Mg₄O₂₀Re₂Te₃ (space group P-3)
functional: r2SCAN+rVV10
ΔH_f: -1.80 eV atom⁻¹

Rb2NaP (space group P63/mmc)
functional: AM05
ΔH_f: -0.29 eV atom⁻¹

N₅OY₈ (space group Cmmm)
functional: PBEsol
remark: doubtful: it relaxed to a cell whose proportions differ from the given one's by over 8%
ΔH_f: -1.76 eV atom⁻¹

ordered BeTe₀.₅Se₀.₅ (space group Cmmm)
functional: r2SCAN+D3(BJ)
ΔH_f: -0.59 eV atom⁻¹